First-principles data

Task: estimate the r²SCAN result for the O self-interstitial in a-Ge$_{33.33}$O$_{66.67}$ (mean over sites, Fermi level at the valence band's top, against O2 molecules) (remark: the same calculation in HSE06 failed its lab check; a learned potential made the glass).
Answer: formation energy of the +1 charge state 0.34 eV, formation energy of the 0 charge state 1.06 eV, formation energy of the -1 charge state 3.63 eV and formation energy of the -2 charge state 5.74 eV

Q: What does r²SCAN give for Cu at an interstitial site (Cuᵢ) in amorphous O-In-Ga-Zn (14.3 at.% In, 14.3 at.% Ga and 14.3 at.% Zn, balance O) (E_F = E_VBM, μ_Cu = E(fcc Cu) per atom, average over sites) (remark: the same calculation in HSE06 failed its lab check; a learned potential made the glass)?
A: The formation energy of the +3 charge state is -1.85 eV, the formation energy of the +2 charge state is -1.90 eV and the formation energy of the +1 charge state is -0.80 eV.